Within DFT-r2SCAN, UCo2 in No. 227 is found to have a sizes of spin moments (with spin-orbit coupling, U) of 1.18 μB, a sizes of spin moments (with spin-orbit coupling, Co) of 0.35 μB and a net spin moment (with spin-orbit coupling) of 0.75 μB per formula unit.
Cr2Pd3Pt3 in Pmmm was studied in DFT-r2SCAN, where its sizes of spin moments (with spin-orbit coupling, Cr) equals 3.33 μB.
Within DFT-r2SCAN, LaAl3AmO7 in P21 is found to have a sizes of spin moments (with spin-orbit coupling, Am) of 6.04 μB and a net spin moment (with spin-orbit coupling) of 6.84 μB per formula unit.
Within r2SCAN+U, KPuSnF6 in No. 143 is found to have a sizes of spin moments (with spin-orbit coupling, Pu) of 4.35 μB.
Within DFT-r2SCAN, Ti2FeNiIr2Al2 in No. 115 is found to have a sizes of spin moments (with spin-orbit coupling, Fe) of 1.39 μB.
Hf3Co6Al2 in Im-3m was studied in DFT-r2SCAN, where its sizes of spin moments (with spin-orbit coupling, Hf) equals 0.19 μB, its sizes of spin moments (with spin-orbit coupling, Co) equals 1.12 μB and its net spin moment (with spin-orbit coupling) equals 4.80 μB per formula unit.
BaSrCa2Pt in P4/mmm was studied in DFT-r2SCAN, where its sizes of spin moments (with spin-orbit coupling, Ba) equals 0.23 μB and its net spin moment (with spin-orbit coupling) equals 0.88 μB per formula unit.
Zr2TiSn in No. 123 was studied in DFT-r2SCAN, where its sizes of spin moments (with spin-orbit coupling, Ti) equals 1.44 μB.
YScTe2 in Imm2 was studied in r2SCAN+rVV10, where its sizes of spin moments (with spin-orbit coupling, Y) equals 0.31 μB, its sizes of spin moments (with spin-orbit coupling, Sc) equals 0.55 μB and its net spin moment (with spin-orbit coupling) equals 1.77 μB per formula unit.
Within DFT-r2SCAN, NiPt3 in No. 59 is found to have a sizes of spin moments (with spin-orbit coupling, Ni) of 0.97 μB, a sizes of spin moments (with spin-orbit coupling, Pt) of 0.23 μB and a net spin moment (with spin-orbit coupling) of 1.57 μB per formula unit.
KNpF6 in No. 163 was studied in r2SCAN+U, where its sizes of spin moments (with spin-orbit coupling, Np) equals 1.68 μB and its net spin moment (with spin-orbit coupling) equals 1.90 μB per formula unit.
Within r2SCAN+rVV10, C14H8Br2N2O2Re in P-1 is found to have a sizes of spin moments (with spin-orbit coupling, Re) of 0.31 μB.